DFT results

* Gd2CN2O2 (P-3m1), +1.6% biaxial strain in the (0001) plane: r2SCAN meta-GGA net magnetic moment μ 2.00 μB/atom
* Ba₂Co₃O₅ (Immm): DFT (PBEsol) net magnetic moment μ 0.68 μB/atom
* LuZr₂₆O₅₄ (Fm3̄m): r2SCAN meta-GGA net magnetic moment μ 0.00 μB/atom
* Ta₂CoNi₆ (C2/m): r2SCAN meta-GGA net magnetic moment μ 0.00 μB/atom
* CaBe₂As₂ (P3̄m1): r2SCAN meta-GGA net magnetic moment μ 0.00 μB/atom
* C12H8Br2N4Ni (P-1): r2SCAN+rVV10 net magnetic moment μ 0.00 μB/atom
* Cu₂NiO₄ (Fdd2): r2SCAN+U net magnetic moment μ 0.00 μB/atom
* Fe₄PtPdNi₂ (Cmmm), at 5 gigapascals: HSE03 net magnetic moment μ 1.82 μB/atom
* Ca₂Fe₄Si₃As (Amm2): r2SCAN meta-GGA net magnetic moment μ 0.00 μB/atom
* Ba₃SrCa₃ (P6/mmm): r2SCAN meta-GGA net magnetic moment μ 0.02 μB/atom
* SrZrFe₄Ge₄ (C2/m): DFT-LDA net magnetic moment μ 0.66 μB/atom
* Zr₃Co₈Pt (R3m): r2SCAN meta-GGA net magnetic moment μ 0.87 μB/atom